When MnRh2Ga (space group Fm-3m) is calculated with rSCAN (remark: doubtful: it includes the strain energy of another functional's geometry), the formation energy is -0.69 eV/atom.

When Heusler Fe2TiSn (space group Fm-3m) is calculated with r2SCAN, the largest spin moment within a sphere is 2.19 μB.

When Fr3La(AsO4)2 (space group P-3m1) is calculated with r2SCAN shifted to the HSE06 gap, the onset of direct absorption at 1 per μm is 6.41 eV, the theoretical onset above band gap is 0.91 eV, the onset of direct absorption at 10 per μm is 6.69 eV, the direct absorption at 589 nm is 0.00 per μm and the efficiency of an ideal solar cell 0.5 μm thick by direct absorption is 0.0 %.

When Na2Mg(H2P2O7)2·4H2O (space group P21/m) is calculated with r2SCAN+rVV10, the mean Bader charge (Na) is 0.90 e, the mean Bader charge (Mg) is 1.78 e, the mean Bader charge (H) is 0.64 e, the mean Bader charge (P) is 3.87 e and the mean Bader charge (O) is -1.49 e.